{"compound": "tetragonal AsBaHg2P", "space_group": "P4mm", "method": "DFT (PBEsol)", "unit cell volume [Å³]": 146.4, "number of atoms in the cell": 5}
{"compound": "rhombohedral Ga3InP3Sb", "space_group": "R3m", "method": "r2SCAN meta-GGA", "unit cell volume (hexagonal axes) [Å³]": 568.4, "number of formula units Z": 3, "volume per atom [Å³]": 23.68}